First-principles data

- triclinic AuCoF$_6$ [#2]: r2SCAN+U+rVV10 isochoric heat capacity (50 K) 40.0 J/(mol K), isochoric heat capacity (100 K) 87.2 J/(mol K), isochoric heat capacity (200 K) 139.2 J/(mol K), isochoric heat capacity (298 K) 164.0 J/(mol K), isochoric heat capacity (600 K) 188.8 J/(mol K), isochoric heat capacity (1000 K) 195.2 J/(mol K)
- orthorhombic In$_4$IrPtSr$_2$ [#38]: r2SCAN meta-GGA energy above hull 0.0 meV/atom, cohesive energy 3.91 eV/atom, states at Fermi level 0.41 per eV per atom, unenhanced Sommerfeld coefficient 7.76 mJ/(mol K²), density 8.68 g/cm³, formation energy with spin-orbit coupling -0.651 eV/atom
- orthorhombic IrO$_4$Ru [#31], +2.4% biaxial strain in the (001) plane: PBEsol+DMFT electronic heat capacity coefficient γ 11.952 mJ/(mol K²)
- orthorhombic Au$_6$Pd$_5$Zn [#65]: r2SCAN meta-GGA energy above hull 29 meV/atom, cohesive energy 3.72 eV/atom, states at Fermi level 0.37 per eV per atom, unenhanced Sommerfeld coefficient 10.6 mJ/(mol K²), density 15.34 g/cm³, formation energy with spin-orbit coupling -0.185 eV/atom
- triclinic CLa$_2$O$_7$Si [#2]: r2SCAN meta-GGA isochoric heat capacity (50 K) 34 J/(mol K), isochoric heat capacity (100 K) 88 J/(mol K), isochoric heat capacity (200 K) 151 J/(mol K), isochoric heat capacity (298 K) 186 J/(mol K), isochoric heat capacity (600 K) 238 J/(mol K), isochoric heat capacity (1000 K) 258 J/(mol K)
- Sc2Pt2Zn [P4/mbm]: r2SCAN meta-GGA energy above hull 109 meV/atom, cohesive energy 5.21 eV/atom, states at Fermi level 0.69 per eV per atom, unenhanced Sommerfeld coefficient 8.10 mJ/(mol K²), density 9.95 g/cm³, formation energy with spin-orbit coupling -1.007 eV/atom
- orthorhombic Ca$_2$S$_3$Sr [#71]: r2SCAN meta-GGA isochoric heat capacity (50 K) 30.6 J/(mol K), isochoric heat capacity (100 K) 86.4 J/(mol K), isochoric heat capacity (200 K) 128.4 J/(mol K), isochoric heat capacity (298 K) 139.2 J/(mol K), isochoric heat capacity (600 K) 147.0 J/(mol K), isochoric heat capacity (1000 K) 148.8 J/(mol K)
- orthorhombic Ca$_2$O$_5$SnZn [#36]: r2SCAN meta-GGA vibrational entropy (50 K) 10.8 J/(mol K), vibrational entropy (100 K) 43.2 J/(mol K), vibrational entropy (200 K) 118.8 J/(mol K), vibrational entropy (298 K) 183.6 J/(mol K), vibrational entropy (600 K) 322.2 J/(mol K), vibrational entropy (1000 K) 432.9 J/(mol K)
- CsPb3Cu4Cl12 [R32]: r2SCAN+U+rVV10 energy above hull 120 meV/atom, states at Fermi level 0.33 per eV per atom, unenhanced Sommerfeld coefficient 15.6 mJ/(mol K²), density 3.87 g/cm³, formation energy with spin-orbit coupling -1.031 eV/atom
- ScZr2Au3 [Cmmm]: r2SCAN meta-GGA energy above hull 55 meV/atom, cohesive energy 4.91 eV/atom, states at Fermi level 0.63 per eV per atom, unenhanced Sommerfeld coefficient 9.00 mJ/(mol K²), density 11.41 g/cm³, formation energy with spin-orbit coupling -0.669 eV/atom
- ZnIrSbO6 [P42nm]: r2SCAN meta-GGA vibrational entropy (50 K) 7.2 J/(mol K), vibrational entropy (100 K) 35.1 J/(mol K), vibrational entropy (200 K) 99.9 J/(mol K), vibrational entropy (298 K) 159.3 J/(mol K), vibrational entropy (600 K) 290.7 J/(mol K), vibrational entropy (1000 K) 399.6 J/(mol K)
- tetragonal In$_2$Pd$_3$Ti [#123]: r2SCAN meta-GGA energy above hull 13 meV/atom, cohesive energy 4.22 eV/atom, states at Fermi level 0.30 per eV per atom, unenhanced Sommerfeld coefficient 4.20 mJ/(mol K²), density 9.77 g/cm³
- orthorhombic Co$_2$La$_2$Mg [#65], -1.2% uniaxial strain along [001]: PBEsol+DMFT electronic heat capacity coefficient γ 19.370 mJ/(mol K²)
- Au13Zn3 [P4mm]: r2SCAN meta-GGA energy above hull 12 meV/atom, cohesive energy 3.16 eV/atom, states at Fermi level 0.26 per eV per atom, unenhanced Sommerfeld coefficient 9.8 mJ/(mol K²), density 16.94 g/cm³, formation energy with spin-orbit coupling -0.106 eV/atom
- orthorhombic AgCu$_5$O$_8$Zn [#71]: PBEsol+DMFT electronic heat capacity coefficient γ 58.52 mJ/(mol K²)
- tetragonal Al$_3$Co$_4$Ge [#123]: PBEsol+DMFT electronic heat capacity coefficient γ 23.472 mJ/(mol K²)